Within r²SCAN+rVV10 and r²SCAN, monoclinic Cd₂Ge₂As₃P [C2] is found to have a Tr(ε∞)/3 of 13.23.